Computed values

Compound; Symmetry; Theory; Result
Rb2LiGeI5; Cmc21; r2SCAN+rVV10; "average Bader volume of Rb 29.3 Å3; average Bader volume of Li 4.1 Å3; average Bader volume of Ge 20.3 Å3; average Bader volume of I 53.0 Å3"
NaAgCaCl4; Imma, orthorhombic; r2SCAN+rVV10; "average Bader volume of Na 8.8 Å3; average Bader volume of Ag 24.3 Å3; average Bader volume of Ca 13.1 Å3; average Bader volume of Cl 33.0 Å3"
Ra2CdWO6; Fm-3m, cubic; DFT-r2SCAN; "average Bader volume of Ra 25.1 Å3; average Bader volume of Cd 13.6 Å3; average Bader volume of W 8.5 Å3; average Bader volume of O 13.2 Å3"
Ti2Sn; Cmcm; DFT-r2SCAN; "average Bader volume of Ti 14.0 Å3; average Bader volume of Sn 27.7 Å3"
Mn2Ga2S5; P-3m1, trigonal; r2SCAN+rVV10; "average Bader volume of Mn 11.0 Å3; average Bader volume of Ga 12.7 Å3; average Bader volume of S 26.1 Å3"
Sc3Mg3Pd2Pt; P-62m, hexagonal; DFT-r2SCAN; "average Bader volume of Sc 12.6 Å3; average Bader volume of Mg 6.6 Å3; average Bader volume of Pd 36.4 Å3; average Bader volume of Pt 41.9 Å3"
Ca9Ga10Nb2Si6O42; P1, triclinic; DFT-r2SCAN; "average Bader volume of Ca 12.4 Å3; average Bader volume of Ga 7.8 Å3; average Bader volume of Nb 8.8 Å3; average Bader volume of Si 2.9 Å3; average Bader volume of O 14.8 Å3"
MnSnRuO6; P42nm; r2SCAN+U; "average Bader volume of Mn 6.9 Å3; average Bader volume of Sn 9.7 Å3; average Bader volume of Ru 10.6 Å3; average Bader volume of O 11.5 Å3"
Ca3MnNb3N8; R-3m; DFT-r2SCAN; "average Bader volume of Ca 11.5 Å3; average Bader volume of Mn 7.8 Å3; average Bader volume of Nb 10.1 Å3; average Bader volume of N 14.1 Å3"
CaAsSe3; P1, triclinic; r2SCAN+rVV10; "average Bader volume of Ca 14.9 Å3; average Bader volume of As 21.7 Å3; average Bader volume of Se 31.6 Å3"
Li8PdO6; R-3, rhombohedral; DFT-r2SCAN; "average Bader volume of Li 2.8 Å3; average Bader volume of Pd 11.2 Å3; average Bader volume of O 15.1 Å3"
Mn2RhSi; I-4m2, tetragonal; DFT-r2SCAN; "average Bader volume of Mn 10.8 Å3; average Bader volume of Rh 17.0 Å3; average Bader volume of Si 14.2 Å3"
MnFeBr6; C2/c, monoclinic; r2SCAN+U+rVV10; "average Bader volume of Mn 10.7 Å3; average Bader volume of Fe 10.3 Å3; average Bader volume of Br 33.4 Å3"
MnPd4Au; C2/m, monoclinic; DFT-r2SCAN; "average Bader volume of Mn 11.0 Å3; average Bader volume of Pd 15.8 Å3; average Bader volume of Au 17.7 Å3"
BaSnP2Se8; P-3, trigonal; r2SCAN+rVV10; "average Bader volume of Ba 28.4 Å3; average Bader volume of Sn 18.0 Å3; average Bader volume of P 15.3 Å3; average Bader volume of Se 29.9 Å3"
Zr5P2Te4; R-3m, rhombohedral; r2SCAN+rVV10; "average Bader volume of Zr 14.9 Å3; average Bader volume of P 24.0 Å3; average Bader volume of Te 34.2 Å3"
Ti5Ga2As2; Cmce, orthorhombic; DFT-r2SCAN; "average Bader volume of Ti 11.4 Å3; average Bader volume of Ga 20.8 Å3; average Bader volume of As 24.5 Å3"
CsNa2CrO4; I-42m, tetragonal; r2SCAN+U; "average Bader volume of Cs 32.4 Å3; average Bader volume of Na 9.4 Å3; average Bader volume of Cr 7.9 Å3; average Bader volume of O 18.3 Å3"
ZnMnPa2O8; C2; DFT-r2SCAN; "average Bader volume of Zn 9.0 Å3; average Bader volume of Mn 7.1 Å3; average Bader volume of Pa 14.8 Å3; average Bader volume of O 11.9 Å3"
AgAu2Zn2; C2/m; DFT-r2SCAN; "average Bader volume of Ag 16.3 Å3; average Bader volume of Au 19.9 Å3; average Bader volume of Zn 12.0 Å3"
Ba8Bi5Te; I-4, tetragonal; r2SCAN+rVV10; "average Bader volume of Ba 31.2 Å3; average Bader volume of Bi 57.5 Å3; average Bader volume of Te 53.6 Å3"
SrEuBr2F2; P4mm, tetragonal; r2SCAN+rVV10; "average Bader volume of Sr 17.0 Å3; average Bader volume of Eu 18.6 Å3; average Bader volume of Br 32.7 Å3; average Bader volume of F 13.2 Å3"
RbYCuBr5; C2/c; r2SCAN+rVV10; "average Bader volume of Rb 29.3 Å3; average Bader volume of Y 14.8 Å3; average Bader volume of Cu 16.1 Å3; average Bader volume of Br 39.8 Å3"
La2Ni4Ge3Sb; P-4m2, tetragonal; DFT-r2SCAN; "average Bader volume of La 20.9 Å3; average Bader volume of Ni 14.8 Å3; average Bader volume of Ge 18.7 Å3; average Bader volume of Sb 21.6 Å3"
Y6RuPd5; Cmmm, orthorhombic; DFT-r2SCAN; "average Bader volume of Y 15.3 Å3; average Bader volume of Ru 27.8 Å3; average Bader volume of Pd 26.6 Å3"
black sodalite (Na4Al3Si3O12); -; DFT-r2SCAN; "average Bader volume of Na 11.9 Å3; average Bader volume of Al 3.5 Å3; average Bader volume of Si 2.8 Å3; average Bader volume of O 20.3 Å3"
CuInGa; P4/nmm, tetragonal; DFT-r2SCAN; "average Bader volume of Cu 15.8 Å3; average Bader volume of In 21.4 Å3; average Bader volume of Ga 17.8 Å3"
C14H16N6O2; Cc, monoclinic; r2SCAN+rVV10; "average Bader volume of C 9.7 Å3; average Bader volume of H 6.0 Å3; average Bader volume of O 15.7 Å3; average Bader volume of N 13.3 Å3"
BaNiNp2S4; Cmcm, orthorhombic; DFT-r2SCAN; "average Bader volume of Ba 26.0 Å3; average Bader volume of Ni 13.7 Å3; average Bader volume of Np 20.7 Å3; average Bader volume of S 26.3 Å3"
V4SnSiC2; P-6m2, hexagonal; DFT-r2SCAN; "average Bader volume of V 9.2 Å3; average Bader volume of Sn 22.0 Å3; average Bader volume of Si 17.3 Å3; average Bader volume of C 11.1 Å3"
LaFe3Si2; P63/mmc, hexagonal; DFT-r2SCAN; "average Bader volume of La 22.8 Å3; average Bader volume of Fe 13.1 Å3; average Bader volume of Si 18.0 Å3"
SrAgGa; P-6m2, hexagonal; DFT-r2SCAN; "average Bader volume of Sr 20.1 Å3; average Bader volume of Ag 29.5 Å3; average Bader volume of Ga 27.7 Å3"